InGa3Sb3As in Pmm2, uniaxial [100] strain of +0.75%
functional: DFT-PBEsol
lowest Γ-point phonon frequency excluding acoustic modes (imaginary reported as negative): 38.20 cm^-1

La3NiIr2 in Pnma
functional: DFT-PBEsol
ΔH_f: -0.5 eV per atom

MnPt1−xRhx (x = 0.5) in Pm-3m, random solid solution
functional: DFT-r2SCAN
ΔH_f: -0.6 eV per atom

Li2ScIO6 in R3, vacancy on the Sc sublattice (V_Sc)
functional: r2SCAN with HSE06 band edges
unpaired-spin count for q = +3: 0.00
unpaired-spin count for q = +2: 1
unpaired-spin count for q = +1: 0.00
unpaired-spin count for q = -2: 1
unpaired-spin count for q = -3: 0.00

Na6InSn2 in R-3m
functional: DFT-r2SCAN
unscreened plasma energy of the conduction electrons: 2.19 eV
energy of the lowest plasmon mode: 9.49 eV
solar-weighted absorptance of an optically thick sample: 56 %
light transmittance τ_v of a 10 nm layer: 35 %
hyperbolic bandwidth: 0.00 eV
mean ε2 over 800–2500 nm (interband only, no Drude term): 12

MgZn7Se8 in F-43m, Se self-interstitial (Se_i)
functional: DFT-HSE06
remark: further charges may be stable
trap level E_t − E_v (+2/0): 0.31 eV
trap depth E_c − E_t (+2/0): 2.18 eV

Al3B3As4Sb2 in P3m1, (0001) biaxial strain, ε = +0.75%
functional: SG4
remark: without LO-TO splitting
highest phonon wavenumber at q = 0 (without LO–TO splitting): 613 cm^-1

Sc2In3 in P4/m
functional: DFT-r2SCAN
K_0: 69 GPa

MgVSi2O6 in C2/c
functional: r2SCAN+U
rate of change of the band gap with pressure: 29.3 meV/GPa
theoretical dE_g/d ln V: -3.85 eV
theoretical volume deformation potential of the minimum direct band gap: -3.97 eV
volume dependence of the magnetic moment, ∂ln m/∂ln V: 0.03
bulk modulus B: 131 GPa

NaSc(BH4)4 in Cmcm
functional: DFT-r2SCAN
average Bader volume per Na atom: 10.5 Å³
average Bader volume per Sc atom: 9.3 Å³
average Bader volume per B atom: 4.0 Å³
average Bader volume per H atom: 10.5 Å³

Ni4GeB in C2/c
functional: DFT-r2SCAN
average Bader volume per Ni atom: 10.6 Å³
average Bader volume per Ge atom: 12.7 Å³
average Bader volume per B atom: 6.6 Å³

LiZn(CO3)(OH) in Pmn21, at 300 K
functional: DFT-r2SCAN
frequency below which phonons contribute 50% of κ_L in 100 nm grains: 71 cm^-1
frequency below which phonons contribute 90% of κ_L in 100 nm grains: 165 cm^-1

thorium nitride bromide (ThNBr) in P4/nmm, at a temperature of 600 K
functional: r2SCAN+rVV10
third-order anharmonic force in classically sampled thermal configurations as a percent of the harmonic force: 16
percent 4-phonon contribution to τ⁻¹ of heat-carrying phonons: 15
percentage contribution of tunneling to thermal conductivity: 3

SrMg2InGe in I4mm
functional: PET-OMAD-S (machine-learned potential)
lowest Γ-point phonon frequency excluding acoustic modes (imaginary reported as negative): 80.42 cm^-1

SrNi2Zn2 in Fddd
functional: DFT-r2SCAN
interband imaginary permittivity ε″ at 3 eV: 9.1
interband imaginary permittivity ε″ at 5 eV: 3.7

Li3Tb2SbS6 in C2/m
functional: DFT-HSE06
remark: 4f levels left out
theoretical energy gap: 2.6 eV

glassy Si0.72Al0.28OxNy (N/(N+O) = 0.51)
functional: r2SCAN+rVV10
remark: a learned potential made the glass; this method failed its lab check; its conductivities tend to be low
AF thermal conductivity at 100 K: 0.488 W/(m K)
AF thermal conductivity at 150 K: 0.771 W/(m K)
AF thermal conductivity at 200 K: 0.985 W/(m K)
AF thermal conductivity at 250 K: 1.14 W/(m K)
AF thermal conductivity at 400 K: 1.43 W/(m K)
AF thermal conductivity at 500 K: 1.52 W/(m K)

Ti3CoIr2Ga2Al in Amm2
functional: DFT-r2SCAN
Co spin moment magnitude (with SOC): 0.75 μ_B

BaMnSn2Br8 in P-1
functional: r2SCAN+U+rVV10 shifted to the HSE06 gap
long-wavelength index of refraction: 2.15
ion-clamped dielectric constant: 4.62
n at 589 nm: 2.25
birefringence Δn at long wavelengths: 0.074
birefringence (λ = 589 nm): 0.100
Abbe value: 15

Ce3MgAlS7 in P6_3
functional: DFT-r2SCAN
energy above the ground-state hull: 0.0 meV/atom
cohesion energy: 5.24 eV per atom
ρ_calc: 4.25 g/cm3

La3ScSb2 in Immm
functional: r2SCAN+rVV10
remark: metallic, and in good metals electrons carry most of the heat
B/G: 2.02
longitudinal sound velocity: 3.81 km/s
sound velocity v_T (shear mode): 2.08 km/s
mean acoustic wave velocity: 2.32 km/s
Debye characteristic temperature: 220 K
theoretical minimum κ_L: 0.45 W/(m K)

SrY2Ni9 in R-3m
functional: DFT-r2SCAN
elastic modulus c11: 196 GPa
elastic modulus c12: 104 GPa
elastic modulus c13: 84.5 GPa
elastic modulus c33: 225 GPa
elastic modulus c44: 55.2 GPa
elastic modulus c14: 12.0 GPa

MnRh4 (121) surface in I4/m
functional: DFT-r2SCAN
surface energy: 2.1 J/m²

potassium triselenide (K2Se3) in Cmc2_1
functional: r2SCAN+rVV10
energy above the ground-state hull: 0.0 meV/atom
cohesion energy: 2.95 eV per atom
ρ_calc: 3.51 g/cm3
measured: density = 3.31 g/cm³ (directly measured, not X-ray density)

C10H12CdN10O12 in P-1
functional: DFT-HSE06
theoretical direct band gap: 4.63 eV
theoretical band gap including spin-orbit coupling: 4.58 eV

Y4IrTe2Se in P2/m, (001) surface, ending in 2 Y over IrSe
functional: r2SCAN+rVV10
work function: 3.4 eV

CoWO3F2 in Cmcm
functional: r2SCAN+U
elastic modulus c11: 265 GPa
elastic modulus c12: 76.4 GPa
elastic modulus c13: 70.3 GPa
elastic modulus c22: 149 GPa
elastic modulus c23: 88.5 GPa
elastic modulus c33: 117 GPa

1T-zirconium diselenide in P-3m1, electrons in the conduction band
functional: r2SCAN+SOC
remark: The undoped crystal's own electrons and holes change the coefficient by 10 μV/K or more up to 10¹⁹ per cm³ at 600 K and up to 10¹⁹ at 900 K, and the second set's often at heavier doping and lower temperature too. Those values hang on the gap, and on giving electrons and holes the same relaxation time. r2SCAN usually makes a gap too narrow. HSE06 gives these bands a gap of 0.80 eV
Seebeck coefficient at 900 K and a carrier concentration of 1e+18 cm⁻³: -34 μV/K
Seebeck coefficient at 900 K and a carrier concentration of 1e+19 cm⁻³: -209 μV/K
Seebeck coefficient at 900 K and a carrier concentration of 1e+20 cm⁻³: -330 μV/K
Seebeck coefficient at 900 K and a carrier concentration of 1e+21 cm⁻³: -161 μV/K

ZnV3O8 in Iba2
functional: DFT-HSE06
theoretical energy gap: 3.0 eV

Sr8As5I in I-4
functional: r2SCAN+rVV10
theoretical direct band gap: 1.91 eV
theoretical band gap including spin-orbit coupling: 1.82 eV

manganese(III) oxide (Mn2O3) in Pbca
functional: r2SCAN+U
electron band mass: 2.00 m0

Sr2NiHfO6 in Fm-3m
functional: r2SCAN+U
V/N: 12 Å^3/atom